DFT results

Formula, Symmetry, Functional, Remark, Result
Cu3TaAs2I2, Cm, PET-OMat-S (machine-learned potential), -, unit-cell volume 812.9 Å³; number of atoms in the cell 32; volume per atom 25.40 Å³
HgI4, P-4m2, r²SCAN+rVV10, -, unit-cell volume (Z = 1) 216.1 Å³
Mg2Si2Sb3P, C2, HSE06 hybrid DFT, -, unit-cell volume 438.1 Å³; number of atoms in the cell 16
Mg4 O7 Zn3, R-3m, r2SCAN meta-GGA, -, "unit-cell volume (hexagonal axes, Z = 3) 398.1 Å³"
K2 O8 Pb1 Se2, R-3m, DFT (PBEsol), -, "unit-cell volume (hexagonal axes, 39 atoms) 593.3 Å³"
Al1 Ga1 In2 S4, C2, PET-OMat-S (machine-learned potential), -, unit-cell volume 421.3 Å³; number of formula units Z 2
Se3 Sn2 Te1, P3m1, rev-vdW-DF2, -, unit-cell volume (6 atoms) 164.6 Å³
calcite-type vanadium borate, -, PBE+U, -, unit-cell volume (hexagonal axes) 278.1 Å³; number of atoms in the cell 30; volume per atom 9.270 Å³
Al1 Cu1 F4, P2_1/c, r2SCAN meta-GGA, -, unit-cell volume (12 atoms) 149.2 Å³
Hf1 In2 S3, P2_1/m, r²SCAN+rVV10, -, unit-cell volume (12 atoms) 290.9 Å³
Hf1 Pb1 S3, Pnma, HSE06+D3, -, unit-cell volume (Z = 4) 447.6 Å³
Mg1 S4 Sn1 Tl2, I-42m, r2SCAN meta-GGA, -, unit-cell volume 410.4 Å³; number of formula units Z 2
Si3GeN4O2, P1, DFT (PBE), -, unit-cell volume 126.4 Å³; number of atoms in the cell 10
ZnInGaTe4, I-4, HSE06 hybrid DFT, -, unit-cell volume 454.6 Å³; number of atoms in the cell 14
F6 In1 Ta1, Fm-3m, DFT (PBE), -, unit-cell volume (32 atoms) 859.5 Å³
Al3 As6 Ga4 P1, R3m, DFT (PBEsol), -, "unit-cell volume (hexagonal axes, Z = 3) 940.0 Å³"
Al1 Cr1 La2 O6, P4/mmm, CHGNet 0.3.0 (machine-learned potential), not the ground state, unit-cell volume 116.0 Å³; number of atoms in the cell 10; volume per atom 11.60 Å³
Al3 Pd2 Sr3, Pnma, r2SCAN meta-GGA, -, unit-cell volume (Z = 4) 820.2 Å³
Al2 Ga1 In2 P5, R3m, HISS, -, unit-cell volume (hexagonal axes) 664.2 Å³; number of formula units Z 3
N5 Nb3 Zr2, R-3m, DFT-LDA, -, unit-cell volume (hexagonal axes) 323.6 Å³; number of formula units Z 3
SiC, Imm2, rev-vdW-DF2, -, unit-cell volume 216.3 Å³; number of formula units Z 8
Li1 Sn6 Y2, Cmmm, r2SCAN meta-GGA, -, unit-cell volume 448.6 Å³; number of formula units Z 2; volume per atom 24.92 Å³
TaMo6, R-3, PET-OMat-S (machine-learned potential), -, unit-cell volume (hexagonal axes) 338.1 Å³; number of atoms in the cell 21
InTe, Fm-3m, DFT-LDA, -, unit-cell volume 224.5 Å³; number of atoms in the cell 8; volume per atom 28.07 Å³
Au1 Ca1 Cu1, C2/m, r2SCAN meta-GGA, -, unit-cell volume (12 atoms) 241.6 Å³; volume per atom 20.13 Å³
Ag1 Au1 Ga2 La1, P4/nmm, r²SCAN+rVV10, -, unit-cell volume 207.2 Å³; number of atoms in the cell 10
cubic cesium lead bromide, -, r²SCAN+rVV10, -, unit-cell volume (5 atoms) 203.6 Å³
Bi4 Ca1 Re2 Sr1, P4mm, SevenNet-0 (machine-learned potential), -, unit-cell volume 218.3 Å³; number of atoms in the cell 8; volume per atom 27.29 Å³
Pd1 Si1 Ti1, F-43m, PET-OMAD-S (machine-learned potential), -, unit-cell volume (12 atoms) 196.3 Å³
Ba2 Mg1 O6 Se1, Fm-3m, AM05, -, unit-cell volume 501.8 Å³; number of atoms in the cell 40; volume per atom 12.54 Å³
Al3 La4 O10, I4/mmm, r²SCAN+rVV10, -, unit-cell volume 393.0 Å³; number of atoms in the cell 34; volume per atom 11.56 Å³
Ag1 Cs2 F4, Cmce, r2SCAN meta-GGA, -, unit-cell volume (28 atoms) 597.2 Å³